Calculated properties

K2AgAsBr6 (space group R-3) by r²SCAN+rVV10 → unit cell volume (hexagonal axes) 904.2 Å³, number of atoms in the cell 30
orthorhombic Sc3RhO (space group Cmcm) by DFT (PBEsol) → conventional cell volume (20 atoms) 312.2 Å³
Ni2HgCd (space group Fdd2) by DFT (r2SCAN) → volume of the conventional unit cell 1483 Å³, number of formula units Z 24
CaPdSi3 (space group Cmmm) by DFT (r2SCAN) → unit cell volume (20 atoms) 366.5 Å³, volume per atom 18.33 Å³
IrSiTe (space group C2/c) by r²SCAN+rVV10 → cell volume (Z = 16) 925.0 Å³
CdZnSeTe (space group Pmm2) by DFT (PBE) → volume of the conventional unit cell 118.4 Å³, number of formula units Z 1
monoclinic Ti2V3Si4 (space group P2_1/c) by PET-OMat-S (machine-learned potential) → cell volume V (18 atoms) 250.6 Å³, volume per atom 13.92 Å³
ZnSe (zinc monoselenide) by PET-MAD-S 1.6 (machine-learned potential) → volume of the conventional unit cell 181.9 Å³, number of formula units Z 4, volume per atom 22.74 Å³
cubic AuSe2 (space group Pa-3) by DFT (r2SCAN) → unit cell volume (12 atoms) 274.0 Å³, volume per atom 22.83 Å³
tetragonal Ga2S2Te (space group I4_1md) by PET-MAD-S 1.6 (machine-learned potential) → unit cell volume 517.4 Å³, number of atoms in the cell 20
tetragonal LiBaSH (space group P4/nmm) by MACE-MPA-0 (machine-learned potential) → unit cell volume 175.3 Å³, number of formula units Z 2, volume per atom 21.91 Å³
trigonal MgCd3Se4 (space group P3m1) by MACE-MPA-0 (machine-learned potential) → unit-cell volume (8 atoms) 236.0 Å³, volume per atom 29.51 Å³
triclinic Ca8In3 (space group P-1) by DFT (r2SCAN) → cell volume (Z = 2) 733.9 Å³
monoclinic Ti2Te3S3 (space group Pm) by r²SCAN+rVV10 → unit cell volume (8 atoms) 185.8 Å³, volume per atom 23.22 Å³
Pt5InGe (space group P4/mmm) by r²SCAN-L → unit-cell volume 117.2 Å³, number of formula units Z 1, volume per atom 16.75 Å³
tetragonal NbRuPtIr (space group P4mm) by PET-MAD-S 1.6 (machine-learned potential) → conventional cell volume 60.89 Å³, number of formula units Z 1
hexagonal TiTe2 (titanium(IV) telluride) (space group P6_3mc) by DFT-LDA → unit cell volume (6 atoms) 151.0 Å³, volume per atom 25.16 Å³
K4NaLiP18 (space group P1) by DFT (r2SCAN) → cell volume V (24 atoms) 632.2 Å³, volume per atom 26.34 Å³
Y2MnZn4Ga3 (space group P-4m2) by HISS → unit-cell volume 185.2 Å³, number of formula units Z 1
tetragonal Zr2TaNbGe2 (space group P-4m2) by HISS+SOC → cell volume V 110.3 Å³, number of formula units Z 1
Ti4MoCo (space group Cmmm) by MACE-MPA-0 (machine-learned potential) → volume of the unit cell (12 atoms) 182.3 Å³
zinc-blende tantalum(III) nitride by DFT (PBE) → unit-cell volume 106.3 Å³, number of formula units Z 4
antiperovskite Mn3PtN by DFT (r2SCAN) → unit-cell volume (5 atoms) 63.50 Å³
La2STe2 (space group Cmc21) by hybrid DFT (HSE06) → unit-cell volume (20 atoms) 666.9 Å³
monoclinic In7GaBi2 (space group C2/c) by r²SCAN+rVV10 → cell volume 1088 Å³, number of formula units Z 4, volume per atom 27.19 Å³
tetragonal NaTlTe2 (space group I4/m) by r²SCAN+rVV10 → unit-cell volume (Z = 8) 992.3 Å³
hexagonal Ti5As3 (space group P6_3/mcm) by DFT (r2SCAN) → unit cell volume (Z = 2) 253.8 Å³
alpha-manganese(II) molybdate by r²SCAN+D3 (remark: D3 may have made this false) → unit cell volume 670.6 Å³, number of formula units Z 8
tetragonal WPt2In (space group P4/mmm) by HSE12s+SOC → unit cell volume (4 atoms) 64.76 Å³, volume per atom 16.19 Å³
cubic AgBi (space group Fm-3m) by DFT (PBEsol) → volume of the unit cell (Z = 4) 198.9 Å³
rhombohedral Y2NS (space group R3m) by DFT (PBEsol) → cell volume (hexagonal axes) 208.3 Å³, number of atoms in the cell 12, volume per atom 17.36 Å³
tetragonal Cs2AsF5 (space group I4mm) by hybrid DFT (HSE06) → volume of the conventional unit cell 379.2 Å³, number of formula units Z 2